First-principles data

r²SCAN with HSE06 band edges gives largely disordered Au3Nb in contact with amorphous Al2O3, with 7 interfacial O atoms per nm² (remark: a learned potential made the glass; doubtful) a hole barrier of 2.636 eV.

r²SCAN with HSE06 band edges gives Cr3Zr in contact with amorphous SiO2 (remark: a learned potential made the glass; doubtful) a hole barrier of 5.48 eV.

r²SCAN with HSE06 band edges predicts that W3Cu in contact with amorphous ZrO2 (remark: a learned potential made the glass; doubtful) has a hole barrier of 3.816 eV.

r²SCAN with HSE06 band edges predicts that WSi3 in contact with amorphous HfSiO4 (remark: a learned potential made the glass; doubtful) has a hole barrier of 4.40 eV.

r²SCAN with hybrid band edges predicts that amorphous B0.7Ge0.3O1.65 on a GaN substrate (remark: a learned potential made the glass) has a hole barrier of 2.783 eV.

r²SCAN with hybrid band edges predicts that amorphous Ga2O3 on a 4H-SiC substrate (remark: a learned potential made the glass) has a hole barrier of 2.555 eV. Measurements on the interface of SiC with Ga2O3 (amorphous) find a valence band offset of 2.8 eV (SiC's edge is the higher, amorphous Ga2O3 with 6H-SiC, by PVD, XPS Kraut method).

r²SCAN with HSE06 band edges predicts that Tl3La in contact with amorphous HfO2 (remark: a learned potential made the glass; doubtful) has a hole barrier of 4.473 eV.

r²SCAN with HSE06 band edges gives largely disordered HfTl on amorphous ZrO2 with 4.5 O/nm² between them (remark: a learned potential made the glass; doubtful) a hole barrier of 4.191 eV.

r²SCAN+rVV10 with HSE06 band edges predicts that a ScB12(111) [Fm-3m]/Bi2Se3(0001) [R-3m] stack (remark: this method failed a lab check: a barrier's change between two metals on one substrate) has a hole barrier of 0.83 eV.

r²SCAN with HSE06 band edges gives In3W in contact with amorphous ZrO2 (remark: a learned potential made the glass; doubtful) a hole barrier of 3.917 eV.

r²SCAN with hybrid band edges predicts that amorphous Nb0.6Zr0.4O2.3 on 4H-SiC (remark: a learned potential made the glass) has a hole barrier of 2.15 eV.

r²SCAN with HSE06 band edges gives AlSi on amorphous HfO2 (remark: a learned potential made the glass; doubtful) a hole barrier of 4.478 eV.